Computed values

| compound | space group | theory | result | observed |
|---|---|---|---|---|
| Cr₃Cu₃Li₄Sb₂O₁₆ | #8 | r2SCAN+U | distance to the convex hull 60 meV per atom; electronic density of states at the Fermi level N(EF) 0.10 per eV per atom; γ_bare 6.7 mJ/(mol K²); ρ 5.16 g/cm^3; formation energy E_f calculated with spin–orbit coupling (SOC) -1.756 eV/atom | - |
| GaNi₉Ta₂ | #123 | r²SCAN | distance to the convex hull 40 meV per atom; E_coh 5.35 eV/atom; electronic density of states at the Fermi level N(EF) 0.56 per eV per atom; γ_bare 15.8 mJ/(mol K²); ρ 11.35 g/cm^3; formation energy E_f calculated with spin–orbit coupling (SOC) -0.307 eV/atom | - |
| Cu₂PdMg₃Y₃ | #189 | r²SCAN | distance to the convex hull 18 meV per atom; E_coh 3.62 eV/atom; electronic density of states at the Fermi level N(EF) 0.97 per eV per atom; γ_bare 20.70 mJ/(mol K²); ρ 4.91 g/cm^3 | - |
| TiP₃TeO₁₂ | #161 | r²SCAN | distance to the convex hull 53 meV per atom; E_coh 5.21 eV/atom; electronic density of states at the Fermi level N(EF) 0.09 per eV per atom; γ_bare 3.4 mJ/(mol K²); ρ 3.22 g/cm^3; formation energy E_f calculated with spin–orbit coupling (SOC) -2.196 eV/atom | - |
| Al₃Hf₂Si₂ | #12 | r²SCAN | distance to the convex hull 76 meV per atom; E_coh 5.11 eV/atom; electronic density of states at the Fermi level N(EF) 0.40 per eV per atom; γ_bare 6.65 mJ/(mol K²); ρ 7.18 g/cm^3; formation energy E_f calculated with spin–orbit coupling (SOC) -0.418 eV/atom | - |
| Ba3SrMg4 | P4/mmm | r²SCAN | distance to the convex hull 31 meV per atom; E_coh 1.89 eV/atom; electronic density of states at the Fermi level N(EF) 0.78 per eV per atom; γ_bare 14.64 mJ/(mol K²); ρ 3.04 g/cm^3 | - |
| IrHfGe | #189 | r²SCAN | distance to the convex hull 9 meV per atom; E_coh 6.67 eV/atom; electronic density of states at the Fermi level N(EF) 0.52 per eV per atom; γ_bare 3.72 mJ/(mol K²); ρ 14.99 g/cm^3; formation energy E_f calculated with spin–orbit coupling (SOC) -0.880 eV/atom | - |
| PdBi₃O₇ | #20 | r²SCAN | distance to the convex hull 62 meV per atom; E_coh 3.79 eV/atom; electronic density of states at the Fermi level N(EF) 0.42 per eV per atom; γ_bare 10.9 mJ/(mol K²); ρ 9.10 g/cm^3; formation energy E_f calculated with spin–orbit coupling (SOC) -0.852 eV/atom | - |
| Sn₃AgTe₄ | #139 | r2SCAN+rVV10 | distance to the convex hull 27 meV per atom; E_coh 3.17 eV/atom; electronic density of states at the Fermi level N(EF) 0.40 per eV per atom; γ_bare 7.52 mJ/(mol K²); ρ 6.87 g/cm^3; formation energy E_f calculated with spin–orbit coupling (SOC) -0.209 eV/atom | - |
| Bi₄Zn₂SrBa | #107 | r2SCAN+rVV10 | distance to the convex hull 13 meV per atom; E_coh 2.80 eV/atom; electronic density of states at the Fermi level N(EF) 0.15 per eV per atom; γ_bare 2.80 mJ/(mol K²); ρ 8.13 g/cm^3; formation energy E_f calculated with spin–orbit coupling (SOC) -0.573 eV/atom | - |
| silver (Ag) | #229 | r²SCAN | distance to the convex hull 30 meV per atom; E_coh 2.84 eV/atom; electronic density of states at the Fermi level N(EF) 0.27 per eV per atom; γ_bare 0.64 mJ/(mol K²); ρ 10.29 g/cm^3 | Ag (Fm-3m): cohesive energy = 284.55 kJ/mol (298 K), Sommerfeld coefficient = 0.646 mJ/(mol K²) (low-temperature specific heat); Ag (cubic close-packed, Fm-3m): density = 10.5 g/cm³ |
| CuNi₉Sb₂ | #123 | r²SCAN | distance to the convex hull 36 meV per atom; E_coh 4.29 eV/atom; electronic density of states at the Fermi level N(EF) 0.39 per eV per atom; γ_bare 10.9 mJ/(mol K²); ρ 9.67 g/cm^3; formation energy E_f calculated with spin–orbit coupling (SOC) -0.047 eV/atom | - |